First-principles data

At the GFN1-xTB (tight binding) level, Ga2PAs (C2/m, No. 12) shows a volume of the conventional unit cell of 390.1 Å³, a number of formula units Z of 4 and a volume per atom of 24.38 Å³. According to r2SCAN+rVV10, La2GaN3 (C2/c) has a volume of the conventional unit cell of 739.7 Å³ and a number of atoms in the cell of 48. According to HSEsol, SrSbO3 (R-3, No. 148) has a unit cell volume (hexagonal axes, Z = 6) of 418.8 Å³. According to EAM (force field), MoAl3Cu2 (P4/mmm, No. 123) (remark: doubtful: it relaxed to a cell whose proportions differ from the given one's by over 8%) has a volume of the unit cell (Z = 1) of 93.31 Å³.